DFT results

Formula  Space group  System  Functional  Remark  Result
Hf$_{2}$MgO$_{5}$  Cmcm, no. 63  -  hybrid DFT (HSE06)  -  aa component of the lattice thermal conductivity tensor at 300 K (phonon Boltzmann equation, DFT-HSE06) 12.18 W/m·K; b-axis lattice thermal conductivity at 300 K (HSE06, phonon BTE) 8.86 W/m·K; lattice thermal cond. κ$_{latt}$ ∥ c (T = 300 K, HSE06, Boltzmann eq.) 11.36 W/m·K; Λ$_{50}$ at 300 K (phonon BTE, HSE06) 101.5 nm; direction-averaged LTC in the isotopically pure limit at 300 K (phonon BTE at the HSE06 level) 10.83 W/m·K; HSE06-BTE ratio of four-phonon to total scattering for heat-conducting modes at T = 300 K 6.9 %
Cu$_{2}$Ni$_{5}$Cr  I4/mmm, no. 139  -  DFT (r2SCAN)  -  shear elastic modulus 91.2 GPa; modulus of elasticity in tension 236 GPa; Poisson ratio 0.30; density ρ 8.96 g cm⁻³; hydrostatic bulk modulus 194 GPa; universal anisotropic index 1.0
C$_{32}$H$_{24}$N$_{2}$O$_{8}$Rh$_{2}$(001) slab  C2/m, no. 12  H termination above C, 2 H, 2 C, 2 C, 2 H, C, H, C, C, 2 H and C$_{2}$O$_{2}$, from the bulk band edges  r2SCAN+rVV10  -  surface electron affinity 2.46 eV
FeSc$_{2}$C$_{2}$  C2/m, no. 12  nickel on the iron site, 1 in 6  DFT (PBEsol)  -  average DOS within approximately ±0.4 eV of the Fermi level 0.627 states/eV per atom; spin polarisation of the electronic states near the Fermi level 4.18 %; cell spin magnetic moment 2.423 μ_B; largest local magnetic moment (spin contribution) 0.614 μ_B
patronite VS$_{4}$  -  -  r2SCAN+rVV10  -  S–S nearest-neighbor distance 2.03 angstrom; d$_{NN}$(V–S) 2.38 angstrom
K2PdV2O7  C2/c  -  r2SCAN+rVV10  -  density ρ 3.59 g cm⁻³; E$_{compound}$ − E$_{competing}$ phases 38 meV per atom; atomisation energy per atom 5.20 eV/atom
Y$_{2}$Se$_{3}$  Fddd, no. 70  hafnium on the yttrium site, site 16g at 0.12 0.12 0.04  r2SCAN+rVV10 with HSE06 band edges  -  (+/0) defect level above the top of the valence band 2.05 eV; donor ionization energy (+/0) 0.03 eV
CuMgNaF$_{6}$(11-20) slab  P312, no. 149  5.1 Å film  DFT (PBEsol)  -  surface ionisation energy 8.15 eV
Pt$_{4}$NbHf  C2/m, no. 12  -  DFT (r2SCAN)  -  g(E$_{F}$) 0.29 per eV per atom
SnAgNa$_{2}$Cl$_{6}$  R3, no. 146  -  r2SCAN+rVV10  -  plasma frequency ω$_{p}$ 1.61 eV; Fermi velocity v$_{F}$ (rms) 2.92 ×10⁵ m/s; ρ$_{0}$ × λ 55.8 ×10⁻¹⁶ Ω m²; minimum plasma energy ħω_p 1.42 eV; largest intraband plasma frequency 1.94 eV; ρλ along the most favorable axis 39.9 ×10⁻¹⁶ Ω m²
Y$_{6}$BaSi$_{3}$B$_{6}$O$_{24}$F$_{2}$  P3m1, no. 156  mobile holes (h⁺)  HSE06 + SOC  The holes are so heavy that they may hop rather than move in bands, which the calculation assumes  S at carrier concentration 1e+18 cm⁻³ and T = 900 K 869 μV K⁻¹; S at carrier concentration 1e+19 cm⁻³ and T = 900 K 671 μV K⁻¹; S at carrier concentration 1e+20 cm⁻³ and T = 900 K 472 μV K⁻¹; S at carrier concentration 1e+21 cm⁻³ and T = 900 K 273 μV K⁻¹
Zn$_{6}$PdNi$_{5}$  Cmmm, no. 65  -  DFT (r2SCAN)  -  volume-normalized absorption cross section of a small nanosphere in water (400–700 nm) 24 μm²/μm³; volume-normalized absorption cross section of a small nanosphere in water (700–1350 nm) 5.3 μm²/μm³
Co$_{9}$ZrLa$_{2}$  R-3m, no. 166  -  DFT (r2SCAN)  -  magnitude of the Zr quadrupole coupling constant 33.1 MHz; highest pure quadrupole resonance frequency of zirconium 9.93 MHz
SnCo$_{3}$Ti$_{2}$  P-3m1, no. 164  -  DFT (r2SCAN)  -  zz component of the Sn electric-field-gradient tensor in its principal axis system 1.65 ×10²¹ V/m²; quadrupole asymmetry parameter for tin 0.00
Mn$_{3}$HfB$_{2}$  P6/mmm, no. 191  -  DFT (r2SCAN)  -  lightness (L*) 75; CIE 1976 a* coordinate 0.00; b* coordinate in CIELAB colour space 2; C* 2
PdTa  P4/nmm, no. 129  -  DFT (PBEsol)  -  average DOS within approximately ±0.4 eV of the Fermi level 0.607 states/eV per atom